Within HSE06, barium iron arsenide (I4/mmm, no. 139) is found to have a me* (lightest direction) of 0.20 m_0, a largest principal electron effective mass of 0.31 m_0, an electron DOS mass mde of 0.27 m_0, a 300 K effective density of conduction-band states NC of 3.6e+18 per cm³, a hole effective mass of 0.74 m_0 and a smallest principal hole effective mass of 0.51 m_0.